Computed values

Sc6IrSb2 (space group P-62m, No. 189)
functional: DFT (PBE)
lowest plasma frequency of any direction: 1.91 eV
highest plasma frequency of any direction: 2.34 eV
root-mean-square Fermi velocity: 1.62 10⁵ m/s
resistivity times mean free path: 20.7 10⁻¹⁶ Ω m²
resistivity times mean free path, along the best axis: 15.7 10⁻¹⁶ Ω m²
resistivity times mean free path, along the worst axis: 24.6 10⁻¹⁶ Ω m²

NaO2H (space group P21, No. 4)
functional: hybrid DFT (HSE06)
energy of formation: -0.83 eV per atom

Fe2O2(OH)Cl (space group Pmn21, No. 31)
functional: r2SCAN+U+rVV10
lead of parallel spins over the best other order: -208 meV per magnetic atom

W2Co2SiP (space group Cmcm, No. 63)
functional: DFT (r2SCAN)
energy of formation: -0.24 eV per atom

NiBe2 (space group Fddd, No. 70)
functional: DFT (PBE)
density: 4.91 g/cm³
energy above competing phases: 20 meV/atom
cohesive energy: 4.41 eV/atom
states at Fermi level: 0.27 per eV per atom

BaSnN2 (space group I-42d, No. 122)
functional: AFQMC on cohesion (with the RPA's size correction)
cohesive energy by AFQMC: 4.19 eV per atom
share of the cohesive energy that comes from correlation: 57 %

CsNaGeF6 (space group F-43m)
functional: DFT (r2SCAN)
shear modulus: 11 GPa
Young's modulus: 29 GPa

CsPd2AuSe4 (space group Cmmm)
functional: r2SCAN+rVV10
volume: 30.1 Å³ per atom

Fe2IrO6 (space group Pnn2)
functional: r2SCAN+U
density: 6.74 g/cm³

YRh3In2 (space group P-3m1, No. 164), spin polarization neglected
functional: DFT (r2SCAN)
energy of formation: -0.71 eV per atom

Y2GeI2 (space group P-3m1, No. 164)
functional: r2SCAN+rVV10
density: 5.14 g/cm³
energy above competing phases: -56 meV/atom
cohesive energy: 4.58 eV/atom

BaAl2Ge2O8 (space group R-3), temperature: 300
functional: Boltzmann equation in r2SCAN
mean lattice thermal conductivity at 300 K by the Boltzmann equation in r2SCAN: 3.88 W/(m K)
lattice thermal conductivity in r2SCAN at 300 K in the worst direction: 1.73 W/(m K)
ratio of the lattice thermal conductivity in r2SCAN at 300 K in the best direction to that in the worst: 2.9
mean width of the phonons, as a share of their frequency, in r2SCAN at 300 K: 2.2 %
share of the lattice thermal conductivity that is tunnelling between modes at 300 K by the Boltzmann equation in r2SCAN: 8 %

CdS2O6 (space group R-3, No. 148)
functional: hybrid DFT (HSE06)
computed least direct gap: 5.43 eV

Cd3PSb (space group Cmme, No. 67)
functional: PET-OMat-S (machine-learned potential)
lowest optical phonon at the zone centre (negative if imaginary): -50.65 cm⁻¹

LuFeCo (space group P4122, No. 91)
functional: DFT (r2SCAN)
computed band gap: 0.00 eV

K3La3Te2S4 (space group P-3m1, No. 164)
functional: r2SCAN+rVV10
computed band gap: 1.51 eV

WMo2Te2O15 (space group P1, No. 1)
functional: hybrid DFT (HSE06)
computed band gap: 2.99 eV

CsKCo2O4 (space group P1)
functional: DFT (r2SCAN)
largest atomic moment: 2.57 μB
magnetisation: 0.00 T

cubic ZnSe, (001) in-plane biaxial strain of -2.4%, no out-of-plane cell relaxation
functional: HSE06@PBE
computed band gap: 2.60 eV
experimental value: unstrained ZnSe (zincblende, F-43m): band gap = 2.67 eV

Tl2In2Te3 (space group R-3m), element: Te
functional: r2SCAN, with a core hole
mean Te 3d5/2 binding energy with a core hole: 573.00 eV
range of the Te 3d5/2 binding energies over the sites: 1.43 eV

Na3Co4S8 (space group P-3m1, No. 164)
functional: DFT (PBE)
density: 3.58 g/cm³
energy above competing phases: 7 meV/atom
cohesive energy: 3.81 eV/atom
states at Fermi level: 0.83 per eV per atom

NbN (space group P-62m, No. 189)
functional: DFT (PBEsol)
resistivity at 300 K of a square wire 8 nm wide: 34.5 μΩ cm

beta-AlGaO3 (1 0 0), 11.8 Å thin film
functional: DFT (PBEsol)
surface ionization energy: 6.88 eV

Be2AlB2 (space group Pmma, No. 51)
functional: DFT (r2SCAN)
energy of formation: 0.07 eV per atom

Heusler Ru2TiSn (space group Fm-3m, No. 225)
functional: r2SCAN+rVV10
density: 10.11 g/cm³
cohesive energy: 6.11 eV/atom

ScB2C2 (space group P4/mbm)
functional: DFT (PBEsol)
volume: 8.9 Å³ per atom

Y2Hf2O7 (space group Amm2, No. 38)
functional: DFT (r2SCAN)
computed band gap: 3.48 eV

Ba3TeO4Cl2 (space group Amm2, No. 38)
functional: AFQMC on cohesion (against r2SCAN)
correction by AFQMC to the cohesive energy: -0.05 eV per atom

MgBeSe2 (space group P3m1, No. 156)
functional: MS2
mean electron mass: 0.25 electron masses

Ra3Ga3NbSi2O14 (space group P1, No. 1)
functional: DFT (r2SCAN)
remark: without LO-TO splitting
top optical phonon: 998 cm⁻¹

Ba(SCN)2 (space group C2/c, No. 15), gap: HSE06, wavelength: 589, thickness: 500
functional: r2SCAN with independent particles and HSE06's gap, at long wavelengths
long-wave refractive index by independent particles: 1.89
long-wave birefringence by independent particles: 0.627

Ac2HfTiO6 (space group P21/c, No. 14)
functional: DFT (r2SCAN)
density: 9.16 g/cm³
energy above competing phases: 66 meV/atom
cohesive energy: 7.02 eV/atom